Simulation summary

formula; space group; system; theory; remark; result
orthorhombic CuScGeSe3; Cmcm, orthorhombic; -; r2SCAN shifted to the HSE06 gap; -; "refractive index along the a axis at 589 nm 4.84; b-axis refractive index at 589 nm 3.54; refractive index at 589 nm for light polarized along c 4.35"
LiAgP2; Cc; -; DFT-r2SCAN; -; volume per atom 17.9 Å³ per atom
monoclinic HfCl2I2; P2/c, monoclinic; -; PET-OMat-S+D3(BJ) (machine-learned potential); -; volume per atom 34.4 Å³ per atom
ZrAgAl; P-6m2; (10-10) surface, ending in Zr over Al; DFT-r2SCAN; -; E_vac − E_F 3.06 eV
tetragonal Ti2Ni9Rh; P4/mmm, tetragonal; Ni_Rh–Rh_Ni double antisite, charge: 0; DFT-r2SCAN; -; swap energy ΔE_swap for two nearby atoms -0.64 eV
rhombohedral Mg4Au2Ga; R-3m, rhombohedral; -; DFT-r2SCAN; -; "Mg–Au nearest-neighbor distance 2.72 Å; Mg–Ga nearest-neighbor distance 2.84 Å"
NaOs2F11; I4/mcm; -; DFT-r2SCAN; -; "osmium 5d occupation number per atom 5.0; DOS-weighted average of E − E_VBM over occupied Os 5d states -4.43 eV; fluorine 2p occupation number per atom 5.5; DOS-weighted average of E − E_VBM over occupied F 2p states -4.11 eV"
Zr3Fe8Sn; R3m; -; DFT-r2SCAN; -; "zirconium 4d occupation number per atom 3.2; occupied Zr 4d band centre relative to E_F -2.27 eV; iron 3d occupation number per atom 6.8; occupied Fe 3d band centre relative to E_F -2.43 eV; tin 5s occupation number per atom 1.4; occupied Sn 5s band centre relative to E_F -8.31 eV"
Nb6MoPd; Cmmm; at 12 GPa; DFT-HSE06; -; theoretical E_gap 0.00 eV
rhombohedral Ir3Au; R-3m, rhombohedral; -; DFT-PBEsol; -; volume per atom 14.8 Å³ per atom
orthorhombic CsPrCdSe3; Cmcm, orthorhombic; -; r2SCAN+rVV10; -; incompressibility 25 GPa
scheelite-type NdAsO4; -; mobile electrons; DFT-HSE06; -; "(S²σ/τ)_max at T = 300 K 24 ×10¹⁰ W/(m K² s); (S²σ/τ)_max at T = 600 K 55 ×10¹⁰ W/(m K² s); (S²σ/τ)_max at T = 900 K 77 ×10¹⁰ W/(m K² s)"
Ca3Ga2Ge2; C2/m; -; DFT-r2SCAN; -; incompressibility 50 GPa
tetragonal BaSrZr2O6; P4/mmm, tetragonal; -; DFT-r2SCAN; -; "band gap pressure coefficient 15.2 meV/GPa; theoretical volumetric deformation potential of the energy gap -2.50 eV; theoretical dE_g^dir/d ln V -1.36 eV; inverse volume compressibility 164 GPa"
cubic IrBe5; F-43m, cubic; -; DFT-r2SCAN; -; density of electronic states at ε_F 0.30 per eV per atom
rhombohedral Cd2HgZnS4; R3m, rhombohedral; +3% [1-100] uniaxial strain; DFT-HSE06; without LO-TO splitting; ω_max(Γ) 320 1/cm
monoclinic C12H18BaN8O10; C2, monoclinic; -; r2SCAN+rVV10; -; "high-frequency edge of the phonon DOS 3499 1/cm; maximum longitudinal phonon frequency at the Gamma point 3499 1/cm; first moment of the normalized phonon density of states 1074 1/cm; Debye temperature from the first moment of the phonon density of states 2060 K; widest phononic band gap 951 1/cm; E_ZPE 199.7 meV/atom"
monoclinic ZnP2S6; C2/c, monoclinic; Li_Zn; r2SCAN with HSE06 band edges; further charges may be stable; "(0/1−) CTL above the VBM 0.66 eV; (0/1−) CTL below the CBM 2.38 eV"
hexagonal GdMgAg; P-62m, hexagonal; -; DFT-r2SCAN; -; "main component V_zz of the EFG tensor at Gd 4.95 ×10²¹ V/m²; asymmetry parameter η of the Gd EFG tensor 0.19; Gd quadrupolar coupling magnitude 152 MHz; max. NQR freq. (Gd) 76.5 MHz; main component V_zz of the EFG tensor at Mg -0.34 ×10²¹ V/m²; asymmetry parameter η of the Mg EFG tensor 0.15"
beta-Si3N4; P63/m; O on N's site next to Si on N's site; DFT-HSE06; -; "metastable (2+/1+) CTL above the VBM 3.18 eV; metastable (2+/1+) CTL below the CBM 2.59 eV; metastable (1+/0) CTL above the VBM 1.88 eV; metastable (1+/0) CTL below the CBM 3.90 eV; metastable (2−/3−) CTL above the VBM 5.59 eV; metastable (2−/3−) CTL below the CBM 0.18 eV"
hexagonal Nb2GaC(0001)/orthorhombic AlGaN2(100) [wurtzite (11-20)] junction; -; -; r2SCAN+rVV10; this method failed a lab check: work of separation; work per unit area to separate the interface into two free surfaces 3.30 J m⁻²
Pb2ZrTiO6; I4mm; -; DFT-r2SCAN; -; "constant-volume temperature coefficient of the bandgap at 300 K -0.35 meV/K; electron-phonon zero-point renormalization of the band gap (fixed lattice) -291 meV; explicit electron-phonon contribution to the E_g shift at 300 K (zero-point plus thermal) -347 meV"
rocksalt BaSe; Fm-3m, cubic; V_Se; r2SCAN+rVV10 with HSE06 band edges; further charges may be stable; full width at half maximum of the emission band at 300 K for hole capture at charge +1 0.40 eV
rhombohedral Ag3TiF7; R3m, rhombohedral; -; DFT-r2SCAN; -; "lattice parameter a 7.196 Å; lattice parameter c 9.717 Å; ρ 5.767 g/cm³; mean nearest-neighbour (NN) spacing 2.062 Å"